Crystal	Symmetry	Method	Reflection dip wavelength λ_dip [nm]	Reflectivity at the dip wavelength [%]
Fe6NiIr	Cmmm, #65	DFT (r2SCAN)	400	51
Ba2SrCaPt	P4/mmm, #123	DFT (r2SCAN)	450	23
La2GaBi4	P-4m2, #115	r2SCAN+rVV10	500	49
ScIrAl	P-62m, #189	DFT (r2SCAN)	510	49
CeNiAl	P-62m, #189	DFT (r2SCAN)	580	50
LaNb2Ru2	I4/mmm, #139	DFT (r2SCAN)	460	51
MgIr2B2	Fddd, #70	DFT (r2SCAN)	460	32
HfRuIn5	P4/mmm, #123	DFT (r2SCAN)	500	46